compound, method, metalens zone efficiency at 365 nm [%]
2H-aluminum nitride, "Meep, on r²SCAN+rVV10 with the gap of HSE06", 60.7